Computed values

We ran r2SCAN+D3(BJ)-ATM on KLiB2O4 (I-4) (remark: doubtful: the cell and its end members may not have kept one structure) and found that its ΔH_mix relative to KBO₂ (I4̄2d) and LiBO₂ (I4̄2d) is 172.6 meV atom⁻¹.